We ran DFT (r2SCAN) on B2 HgLi and found that its cell volume V (Z = 1) is 36.29 Å³ and its volume per atom is 18.15 Å³. When Sn$_{3}$Nb$_{4}$Sc$_{2}$C$_{3}$ (C2/c) is calculated with DFT (r2SCAN), the cell volume is 783.4 Å³ and the number of atoms in the cell is 48. When TaVN2 (P-6) is calculated with DFT (PBE), the volume of the unit cell is 126.3 Å³ and the number of formula units Z is 3. We ran PET-MAD-S 1.6 (machine-learned potential) on Mg$_{4}$CdS$_{2}$Se$_{3}$ (Imm2) and found that its volume of the conventional unit cell is 505.5 Å³ and its number of formula units Z is 2. When PtRh$_{2}$Mo$_{3}$ (P4/mmm) is calculated with HSE12s, the cell volume V is 86.15 Å³, the number of atoms in the cell is 6 and the volume per atom is 14.36 Å³. We ran DFT (r2SCAN) on TaNiGe (P-62m) and found that its volume of the unit cell (Z = 3) is 126.7 Å³. We ran DFT (PBE) on ZrHfSrEuO$_{6}$ (F-43m) and found that its volume of the conventional unit cell is 572.9 Å³, its number of atoms in the cell is 40 and its volume per atom is 14.32 Å³. When GeSi$_{3}$ (R3m) is calculated with GFN1-xTB (tight binding), the conventional cell volume (hexagonal axes) is 540.3 Å³ and the number of formula units Z is 6. When PdCsH$_{4}$ (P4/mmm) is calculated with r²SCAN+rVV10, the unit cell volume (6 atoms) is 76.80 Å³. We ran MACE-MPA-0+D3(BJ) (machine-learned potential) on ferroelectric NbLiO$_{3}$ and found that its unit cell volume (hexagonal axes) is 324.4 Å³ and its number of formula units Z is 6. We ran DFT (PBEsol) on PbZn$_{2}$BeTe$_{4}$ (P-42m) and found that its unit-cell volume (8 atoms) is 242.6 Å³. When Pd$_{6}$AuCr (P4/mmm) is calculated with MACE-MPA-0 (machine-learned potential) (remark: not the ground state), the volume of the conventional unit cell (Z = 1) is 124.6 Å³. We ran DFT (r2SCAN) on LaMnC (P4/nmm) and found that its unit-cell volume is 105.8 Å³, its number of atoms in the cell is 6 and its volume per atom is 17.64 Å³. We ran SevenNet-0 (machine-learned potential) on Mo$_{5}$Ta$_{3}$ (I4/mmm) and found that its unit cell volume (Z = 2) is 267.3 Å³ and its volume per atom is 16.71 Å³. When GaCd$_{2}$CuTe$_{4}$ (I-4) is calculated with DFT (r2SCAN), the unit cell volume is 495.8 Å³ and the number of atoms in the cell is 16. We ran DFT (LDA) on Re$_{4}$SeTe$_{7}$ (P3m1) and found that its conventional cell volume is 284.9 Å³ and its number of formula units Z is 1. We ran DFT (PBE) on Sn$_{2}$Ag$_{2}$Ni$_{3}$Co (Pm) and found that its volume of the unit cell (8 atoms) is 120.8 Å³ and its volume per atom is 15.09 Å³. When Fe$_{2}$NbZr (Amm2) is calculated with PET-OMat-S (machine-learned potential) (remark: doubtful: it relaxed to a cell whose proportions differ from the given one's by over 8%), the conventional cell volume (Z = 2) is 124.2 Å³. When BiNbCa$_{2}$O$_{6}$ (R3) is calculated with DFT (PBEsol), the unit cell volume (hexagonal axes, Z = 3) is 423.9 Å³ and the volume per atom is 14.13 Å³. When Ba3MgAg2 (P4/mmm) is calculated with hybrid DFT (HSE06), the unit cell volume is 226.0 Å³ and the number of atoms in the cell is 6. When Er$_{2}$PrCs$_{3}$Te$_{6}$ (C2/m) is calculated with r²SCAN+rVV10, the cell volume (Z = 2) is 943.0 Å³. When Ni3ZnAl2 (P4/mmm) is calculated with DFT (r2SCAN), the volume of the conventional unit cell is 70.08 Å³, the number of atoms in the cell is 6 and the volume per atom is 11.68 Å³. We ran DFT (r2SCAN) on Ta$_{50}$KTe$_{10}$ (I4/m) and found that its cell volume V is 2618 Å³ and its number of formula units Z is 2. We ran DFT (r2SCAN) on Y5Pt2Ge5 (C2/m) and found that its unit-cell volume is 529.0 Å³ and its number of formula units Z is 2.